Simulation summary

Within r2SCAN+rVV10, BiPdLa (P63mc, No. 186) is found to have an energy above hull of 44 meV/atom, a cohesive energy of 4.79 eV/atom, a states at Fermi level of 0.07 per eV per atom, an unenhanced Sommerfeld coefficient of 0.51 mJ/(mol K²), a density of 9.68 g/cm³ and a formation energy with spin-orbit coupling of -1.025 eV/atom.
CuCaGe3 (C2/m, No. 12) was studied in r²SCAN, where its energy above hull equals 64 meV/atom, its cohesive energy equals 3.83 eV/atom, its states at Fermi level equals 0.26 per eV per atom, its unenhanced Sommerfeld coefficient equals 3.05 mJ/(mol K²) and its density equals 5.56 g/cm³.
Pd6WMg (P4/mmm, No. 123) was studied in r²SCAN, where its energy above hull equals 0.0 meV/atom, its cohesive energy equals 4.59 eV/atom, its states at Fermi level equals 0.21 per eV per atom, its unenhanced Sommerfeld coefficient equals 3.92 mJ/(mol K²), its density equals 11.78 g/cm³ and its formation energy with spin-orbit coupling equals -0.298 eV/atom.
Within r²SCAN, Ru3Mn3V2 (R3m, No. 160) is found to have an energy above hull of 39 meV/atom, a cohesive energy of 4.97 eV/atom, a states at Fermi level of 0.57 per eV per atom, an unenhanced Sommerfeld coefficient of 10.80 mJ/(mol K²) and a density of 8.78 g/cm³.
Ga2Ir2CoTi2Mg (P-4m2, No. 115) was studied in r²SCAN, where its energy above hull equals 57 meV/atom, its cohesive energy equals 5.11 eV/atom, its states at Fermi level equals 0.45 per eV per atom, its unenhanced Sommerfeld coefficient equals 8.40 mJ/(mol K²), its density equals 10.2 g/cm³ and its formation energy with spin-orbit coupling equals -0.641 eV/atom.
Within r²SCAN, Sn8PtLa4 (Pmm2, No. 25) is found to have an energy above hull of 22 meV/atom, a cohesive energy of 4.43 eV/atom, a states at Fermi level of 0.36 per eV per atom, an unenhanced Sommerfeld coefficient of 10.9 mJ/(mol K²), a density of 7.57 g/cm³ and a formation energy with spin-orbit coupling of -0.773 eV/atom.
Within r²SCAN, GaIr2Sc (Fm-3m, No. 225) is found to have an energy above hull of 0.0 meV/atom, a cohesive energy of 6.15 eV/atom, a states at Fermi level of 0.08 per eV per atom, an unenhanced Sommerfeld coefficient of 0.80 mJ/(mol K²), a density of 13.82 g/cm³ and a formation energy with spin-orbit coupling of -0.845 eV/atom.
AlMg2Ca3 (P4/mmm, No. 123) was studied in r²SCAN, where its energy above hull equals 46 meV/atom, its cohesive energy equals 2.34 eV/atom, its states at Fermi level equals 0.63 per eV per atom, its unenhanced Sommerfeld coefficient equals 8.88 mJ/(mol K²) and its density equals 1.85 g/cm³.
Within r²SCAN, Au4Cu3Ti (Pmma, No. 51) is found to have an energy above hull of 55 meV/atom, a cohesive energy of 3.92 eV/atom, a states at Fermi level of 0.49 per eV per atom, an unenhanced Sommerfeld coefficient of 9.28 mJ/(mol K²), a density of 14.14 g/cm³ and a formation energy with spin-orbit coupling of -0.183 eV/atom.
Within r²SCAN, Zn4Au2Pt (Cmmm, No. 65) is found to have an energy above hull of 53 meV/atom, a cohesive energy of 2.93 eV/atom, a states at Fermi level of 0.29 per eV per atom, an unenhanced Sommerfeld coefficient of 4.76 mJ/(mol K²), a density of 12.4 g/cm³ and a formation energy with spin-orbit coupling of -0.297 eV/atom.
Within r²SCAN, Fe3ScGe2 (P6/mmm, No. 191) is found to have an energy above hull of 80 meV/atom, a cohesive energy of 4.57 eV/atom, a states at Fermi level of 0.21 per eV per atom, an unenhanced Sommerfeld coefficient of 2.94 mJ/(mol K²) and a density of 6.81 g/cm³.
ZrSc3Sb2 (P-4m2, No. 115) was studied in r²SCAN, where its energy above hull equals 14 meV/atom, its cohesive energy equals 4.67 eV/atom, its states at Fermi level equals 0.70 per eV per atom, its unenhanced Sommerfeld coefficient equals 9.84 mJ/(mol K²), its density equals 5.59 g/cm³ and its formation energy with spin-orbit coupling equals -0.856 eV/atom.
Within r²SCAN, RhTi7 (Immm, No. 71) is found to have an energy above hull of 48 meV/atom, a cohesive energy of 4.98 eV/atom, a states at Fermi level of 1.07 per eV per atom, an unenhanced Sommerfeld coefficient of 20.08 mJ/(mol K²) and a density of 5.50 g/cm³.
Fe4HfGe6 (I-42m, No. 121) was studied in r²SCAN, where its energy above hull equals 155 meV/atom, its cohesive energy equals 4.42 eV/atom, its states at Fermi level equals 0.06 per eV per atom, its unenhanced Sommerfeld coefficient equals 1.5 mJ/(mol K²), its density equals 8.61 g/cm³ and its formation energy with spin-orbit coupling equals -0.029 eV/atom.
Within r²SCAN, AlTeS2 (R-3m, No. 166) is found to have an energy above hull of 89 meV/atom, a cohesive energy of 3.63 eV/atom, a states at Fermi level of 0.27 per eV per atom, an unenhanced Sommerfeld coefficient of 2.56 mJ/(mol K²), a density of 4.21 g/cm³ and a formation energy with spin-orbit coupling of -0.692 eV/atom.
Mn5NiS8 (F-43m, No. 216) was studied in r²SCAN, where its energy above hull equals 22 meV/atom, its cohesive energy equals 4.05 eV/atom, its states at Fermi level equals 0.30 per eV per atom, its unenhanced Sommerfeld coefficient equals 9.9 mJ/(mol K²) and its density equals 3.94 g/cm³.